First-principles data

We ran r2SCAN on CuMg14AlO16 (space group P4/mmm) and found that its E$_{hull}$ is 71 meV/atom, its cohesive energy E$_{c}$ is 5.22 eV/atom and its D$_{calc}$ is 3.83 g/cm3. We ran r2SCAN on a Sr$_{3}$Cu$_{3}$(PO$_{4}$)$_{4}$(100) slab (space group No. 15) (Cu termination above O, from the bulk band edges) and found that its surface ionisation energy is 6.14 eV.